compound, space group, method, logarithmic mean energy of the phonons that couple [meV], London penetration depth without defects [nm], coherence length without defects [nm], spread of the superconducting gap over the Fermi surface [%], product of λ and the phonons' mean square energy [meV²]
Zr₇N₆H₂, R3̄m, PBEsol, 32.3, 42, 197, 43, 1076
LiRu₂Si, Fm3̄m, PBEsol, 15.5, 30, 112, 49, 274